## V3K3O8 [P-3m1, No. 164]
r²SCAN+U results
K0: 60 GPa

## Hf2ScMgN4 [Imma, No. 74]
r2SCAN results
R at λ = 450 nm: 16 %
R at λ = 550 nm: 6 %
R at λ = 633 nm: 6 %
R at λ = 650 nm: 17 %